formula	symmetry	system	method	remark	result
Mn6GaSn2Si3	Cmmm	-	PBEsol+DMFT	-	Sommerfeld parameter γ 116.82 mJ/(mol K²)
WMn2	Fd-3m	-	PBEsol+DMFT	-	Sommerfeld parameter γ 9.867 mJ/(mol K²)
Ag3Al4	Imm2	-	r2SCAN meta-GGA	-	hull distance 46 meV per atom; cohesive energy 3.27 eV per atom; N(E_F) 0.35 per eV per atom; bare Sommerfeld coefficient 5.67 mJ/(mol K²); D_calc 6.25 g/cm³
non-crystalline Si0.81B0.19Ox	-	-	r2SCAN+rVV10	a learned potential made the glass; the cells have voids	lattice vibrational entropy at 300 K 1.67 k_B per atom; E_ZPE 109 meV per atom
Ca2GaGe3	Fmmm	-	r2SCAN meta-GGA	-	hull distance 115 meV per atom; cohesive energy 3.58 eV per atom; N(E_F) 0.35 per eV per atom; bare Sommerfeld coefficient 4.92 mJ/(mol K²); D_calc 4.45 g/cm³
AuNi2IO6	R3	-	PBEsol+DMFT	-	Sommerfeld parameter γ 27.22 mJ/(mol K²)
HfZrTiTe6	R3	-	PBEsol+DMFT	-	Sommerfeld parameter γ 7.731 mJ/(mol K²)
SrLaCuTe2Se	Cmcm	-	r2SCAN+rVV10	-	constant-volume heat capacity at 50 K 76.2 J/(mol K); constant-volume heat capacity at 100 K 121.8 J/(mol K); constant-volume heat capacity at 200 K 141.6 J/(mol K); constant-volume heat capacity at 298 K 145.8 J/(mol K); constant-volume heat capacity at 600 K 148.8 J/(mol K); constant-volume heat capacity at 1000 K 149.4 J/(mol K)
Ba4TeSeS2	P2/m	-	r2SCAN+rVV10	-	phonon contribution to the entropy (T = 50 K) 56.8 J/(mol K); phonon contribution to the entropy (T = 100 K) 148.8 J/(mol K); phonon contribution to the entropy (T = 200 K) 271.2 J/(mol K); phonon contribution to the entropy (T = 298 K) 348.0 J/(mol K); phonon contribution to the entropy (T = 600 K) 485.6 J/(mol K); phonon contribution to the entropy (T = 1000 K) 587.2 J/(mol K)
MnNi4Cu	P21/m	-	r2SCAN meta-GGA	-	hull distance 63 meV per atom; cohesive energy 4.36 eV per atom; N(E_F) 0.70 per eV per atom; bare Sommerfeld coefficient 9.84 mJ/(mol K²); D_calc 8.78 g/cm³
LaY4P5	Immm	-	r2SCAN meta-GGA	-	hull distance 21 meV per atom; cohesive energy 5.57 eV per atom; N(E_F) 0.07 per eV per atom; bare Sommerfeld coefficient 1.5 mJ/(mol K²); D_calc 4.50 g/cm³
LaYAu2	P4/mmm	-	r2SCAN meta-GGA	-	hull distance 52 meV per atom; cohesive energy 4.60 eV per atom; N(E_F) 0.65 per eV per atom; bare Sommerfeld coefficient 6.08 mJ/(mol K²); D_calc 10.41 g/cm³; SOC-corrected formation energy -0.903 eV per atom
Ag3BiSe4	C2/m	-	r2SCAN meta-GGA	-	hull distance 28 meV per atom; cohesive energy 2.81 eV per atom; N(E_F) 0.36 per eV per atom; bare Sommerfeld coefficient 6.72 mJ/(mol K²); D_calc 7.57 g/cm³; SOC-corrected formation energy -0.157 eV per atom
CaPd2As4	I4/mmm	-	PBEsol+DMFT	-	Sommerfeld parameter γ 2.842 mJ/(mol K²)
Ba2GaSbS5	Pnma	-	r2SCAN+rVV10	-	constant-volume heat capacity at 50 K 75.6 J/(mol K); constant-volume heat capacity at 100 K 141.3 J/(mol K); constant-volume heat capacity at 200 K 192.6 J/(mol K); constant-volume heat capacity at 298 K 208.8 J/(mol K); constant-volume heat capacity at 600 K 220.5 J/(mol K); constant-volume heat capacity at 1000 K 223.2 J/(mol K)
Ta3Fe2	I4/mmm	-	PBEsol+DMFT	-	Sommerfeld parameter γ 80.90 mJ/(mol K²)
BaPd2In2	I4/mmm	-	r2SCAN meta-GGA	-	hull distance 33 meV per atom; cohesive energy 3.67 eV per atom; N(E_F) 0.47 per eV per atom; bare Sommerfeld coefficient 5.55 mJ/(mol K²); D_calc 7.76 g/cm³
Ag3ZrBr2Cl6	C2/m	-	r2SCAN+rVV10	-	hull distance 27 meV per atom; cohesive energy 3.38 eV per atom; N(E_F) 0.56 per eV per atom; bare Sommerfeld coefficient 16.0 mJ/(mol K²); D_calc 4.35 g/cm³
beta-MoGe2	I4/mmm	uniaxial strain ε = -0.8% along [001]	PBEsol+DMFT	-	Sommerfeld parameter γ 1.023 mJ/(mol K²)
PtGeSe	Pca21	-	r2SCAN meta-GGA	-	phonon contribution to the entropy (T = 50 K) 7.2 J/(mol K); phonon contribution to the entropy (T = 100 K) 28.5 J/(mol K); phonon contribution to the entropy (T = 200 K) 67.5 J/(mol K); phonon contribution to the entropy (T = 298 K) 94.5 J/(mol K); phonon contribution to the entropy (T = 600 K) 144.9 J/(mol K); phonon contribution to the entropy (T = 1000 K) 182.7 J/(mol K)
Zr6Zn23C	Fm-3m	-	r2SCAN meta-GGA	-	hull distance 0.0 meV per atom; cohesive energy 2.88 eV per atom; N(E_F) 0.42 per eV per atom; bare Sommerfeld coefficient 30.0 mJ/(mol K²); D_calc 7.63 g/cm³
ScMn6Sn6	P6/mmm	-	r2SCAN meta-GGA	-	hull distance 3 meV per atom; N(E_F) 0.54 per eV per atom; bare Sommerfeld coefficient 16.6 mJ/(mol K²); D_calc 7.41 g/cm³; SOC-corrected formation energy -0.152 eV per atom
TaV3C2	Imma	-	r2SCAN meta-GGA	-	hull distance 106 meV per atom; cohesive energy 6.70 eV per atom; N(E_F) 0.65 per eV per atom; bare Sommerfeld coefficient 9.18 mJ/(mol K²); D_calc 8.39 g/cm³; SOC-corrected formation energy -0.498 eV per atom
HfZr3O8	P-1	-	r2SCAN meta-GGA	-	constant-volume heat capacity at 50 K 23 J/(mol K); constant-volume heat capacity at 100 K 80 J/(mol K); constant-volume heat capacity at 200 K 174 J/(mol K); constant-volume heat capacity at 298 K 226 J/(mol K); constant-volume heat capacity at 600 K 276 J/(mol K); constant-volume heat capacity at 1000 K 290 J/(mol K)